| Compound | Symmetry | Theory | S–T gap normalized to the singlet excitation energy [%] |
|---|---|---|---|
| As2Cl5 | P-1 | derived from the Bethe-Salpeter equation (on r²SCAN's bands) and from G0W0 with the Bethe-Salpeter equation (from r²SCAN) | 57 |